Calculated properties

monoclinic hafnium zirconium carbide Hf2ZrC (space group C2/m)
functional: r2SCAN+SOC
volume: 18.5 Å³/atom

Fe4Pd5 (space group P63/mcm)
functional: r2SCAN meta-GGA
resistivity times mean free path along worst axis: 16.7 ×10⁻¹⁶ Ω m²
spin polarisation of current: 62 %

tetragonal barium rhodium platinum arsenide Ba2RhPt3As4 (space group P-4m2)
functional: r2SCAN meta-GGA
permittivity at 633 nm (ε1): -3.4
permittivity at 633 nm (ε2): 10

orthorhombic AgSnTeSe4 (space group Imma)
functional: r2SCAN+rVV10
permittivity at 633 nm (ε1): 15
permittivity at 633 nm (ε2): 13

Im-3m Nb(111) on top of I4_1/a BaMoO4(001)
functional: r2SCAN+rVV10
remark: this method failed a lab check: work of separation
work of separation: 1.77 J/m²

orthorhombic cobalt platinum boride CoPtB2 (space group Amm2), keeping the CoNiB2 lattice
functional: DFT (PBEsol)
remark: without LO-TO splitting
top optical phonon: 852 cm-1

K3Ho2ErSe6 (space group C2/m)
functional: r2SCAN+rVV10 shifted to the HSE06 gap
refractive index at 589 nm (perpendicular to the ab plane): 2.30
refractive index at 589 nm (along b): 2.47
refractive index at 589 nm (along a): 2.47

tetragonal barium titanium oxide BaTi8O16 (space group I-4)
functional: r2SCAN+U
gap slope with pressure: -9.0 meV/GPa
calculated gap slope with log volume: 1.26 eV
log moment slope with log volume: 0.17
hydrostatic bulk modulus: 139 GPa

tetragonal hafnium thorium chloride HfThCl8 (space group I-4m2), ε_biax = +1.5% in the (110) plane
functional: r2SCAN+D3(BJ)-ATM
lowest optical phonon at the zone centre (negative if imaginary): 32.24 cm⁻¹
mean electronic relative permittivity: 3.823
long-wavelength refractive index (mean over directions): 1.955

orthorhombic lanthanum copper germanide La2Cu3Ge5 (space group Ibam)
functional: r2SCAN meta-GGA
electrons per atom (filled shells, La 5d): 2.2
band centre from the Fermi level (filled shells, La 5d): -3.27 eV
electrons per atom (filled shells, La 4f): 0.2
band centre from the Fermi level (filled shells, La 4f): -1.82 eV
electrons per atom (filled shells, Cu 3d): 9.7
band centre from the Fermi level (filled shells, Cu 3d): -3.80 eV

crystalline Mo gate on amorphous ZrO2
functional: r2SCAN with HSE06 band edges
remark: a learned potential made the glass; doubtful
hole barrier: 3.899 eV

tetragonal Ta-Al compound Ta3Al4 (space group I4/mmm), keeping the Mo3Al4 lattice
functional: r2SCAN meta-GGA
mean distance to the nearest neighbour: 2.666 Å
mean distance from the Ta site to its 14 nearest neighbours: 2.887 Å

tetragonal LiSi2B (space group P4_2/nmc)
functional: r2SCAN meta-GGA
mean on site force constant (Li): 43 N/m
mean on site force constant (Si): 215 N/m
mean on site force constant (B): 240 N/m

double perovskite Sr2EuSbO6
functional: r2SCAN meta-GGA
bulk modulus: 138 GPa

melilite-type Y2Be2SiO7, temperature: 300 K
functional: r2SCAN meta-GGA
lattice thermal conductivity within one 100 nm grain (a): 4.8 W/(m K)
lattice thermal conductivity within one 100 nm grain (b): 4.8 W/(m K)
lattice thermal conductivity within one 100 nm grain (c): 4.2 W/(m K)

UO2(OH)2 (space group Cmce), holes
functional: r2SCAN+SOC
Seebeck coefficient at 300 K (doping 1e+18 per cm³): 596 μV/K
Seebeck coefficient at 300 K (doping 1e+19 per cm³): 399 μV/K
Seebeck coefficient at 300 K (doping 1e+20 per cm³): 213 μV/K
Seebeck coefficient at 300 K (doping 1e+21 per cm³): 91 μV/K

tetragonal Rb2PdI2Br4 (space group I4/mmm)
functional: r2SCAN+rVV10
elastic constant (C11): 26.1 GPa
elastic constant (C12): 23.4 GPa
elastic constant (C13): 3.9 GPa
elastic constant (C33): 58.9 GPa
elastic constant (C44): 2.1 GPa
elastic constant (C66): 21.3 GPa

monoclinic C5H12N2O (space group C2/c)
functional: HSE06 hybrid DFT
calculated least direct gap: 6.18 eV
calculated band gap with spin-orbit coupling: 6.06 eV

V2MoCr (space group Fm-3m), +1.5% uniaxial strain along [110], other dimensions held
functional: HSE06 hybrid DFT
density of states within about 0.2 eV of the Fermi level: 0.669 states/eV per atom
mean Fermi velocity: 6.150 10⁵ m/s

orthorhombic sodium beryllium chromium selenide NaBeCrSe3 (space group Cmcm)
functional: r2SCAN meta-GGA
field gradient Vzz (Na): 0.177 ×10²¹ V/m²
field gradient's asymmetry (Na): 0.04
quadrupole coupling size (Na): 0.446 MHz
highest NQR line (Na): 0.223 MHz
field gradient Vzz (Be): 0.21 ×10²¹ V/m²
field gradient's asymmetry (Be): 0.98

orthorhombic nickel ruthenium zinc germanide NiRuZnGe (space group Pmmm)
functional: r2SCAN meta-GGA
calculated band gap: 0.00 eV

double perovskite Sr2HoRuO6, temperature: 300 K
functional: r2SCAN meta-GGA
lattice thermal conductivity: 3.3 W/(m K)
isotopically pure lattice thermal conductivity: 3.3 W/(m K)
lattice thermal conductivity in 100 nm grains: 2.5 W/(m K)
lattice thermal diffusivity: 1.3 mm²/s
isochoric heat capacity: 2.49 MJ/(m³ K)
heat capacity weighted anharmonic linewidth percent of frequency: 2.7

orthorhombic calcium bismuth tantalum oxide CaBiTaO5 (space group Pbca)
functional: r2SCAN meta-GGA
volume: 14.3 Å³/atom

rhombohedral barium cerium cadmium arsenide Ba2CeCd2As4 (space group R-3m), temperature: 300
functional: Boltzmann equation in PET-OMat, on a structure that the potential relaxed and DFT didn't
mean lattice thermal conductivity at 300 K by the Boltzmann equation in a learned potential: 2.62 W/(m K)
lattice thermal conductivity in its best direction at 300 K by the Boltzmann equation in a learned potential: 2.97 W/(m K)
lattice thermal conductivity in its worst direction at 300 K by the Boltzmann equation in a learned potential: 1.92 W/(m K)
ratio of the best direction's lattice thermal conductivity to the worst's at 300 K by the Boltzmann equation in a learned potential: 1.54
mean lattice thermal conductivity with one isotope of each element at 300 K by the Boltzmann equation in a learned potential: 2.63 W/(m K)
mean width of the phonons, as a share of their frequency, at 300 K by the Boltzmann equation in a learned potential: 2.25 %

orthorhombic cesium palladium sulfide Cs2Pd3S4 (space group Fmmm), (001) slab
functional: r2SCAN+rVV10
surface ionization energy: 3.59 eV

K3HSe2O8 (space group C2/c), electrons
functional: HSE06+SOC
Seebeck coefficient at 300 K (doping 1e+18 per cm³): -417 μV/K
Seebeck coefficient at 300 K (doping 1e+19 per cm³): -225 μV/K
Seebeck coefficient at 300 K (doping 1e+20 per cm³): -75 μV/K

monoclinic (N2H6)(H2PO4)2 (space group P2_1/c)
functional: r2SCAN+rVV10
energy of formation: -1.28 eV/atom

tetragonal Ca-Al-Sn compound CaAlSn2 (space group I4/mmm)
functional: r2SCAN meta-GGA
field gradient Vzz (Ca): 0.37 ×10²¹ V/m²
field gradient's asymmetry (Ca): 0.00
quadrupole coupling size (Ca): 0.369 MHz
highest NQR line (Ca): 0.079 MHz
field gradient Vzz (Al): -0.43 ×10²¹ V/m²
field gradient's asymmetry (Al): 0.00

monoclinic CaIn(PO4)2 (space group C2/m)
functional: r2SCAN meta-GGA
log moment slope with log volume: 0.05
hydrostatic bulk modulus: 65.2 GPa

YAlC (space group Cmcm), (110) surface, 9.7 Å film
functional: PET-OMAD-S (machine-learned potential)
surface energy: 2.07 J/m2

orthorhombic TlCrO2Cl2 (space group Pmm2), collinear AFM, moments changing sign from one (010) plane to the next
functional: rVV10
volume: 18.6 Å³/atom

rhombohedral La-Pd-Al compound La2Pd6Al (space group R-3m)
functional: r2SCAN meta-GGA
resistivity times mean free path along worst axis: 23.3 ×10⁻¹⁶ Ω m²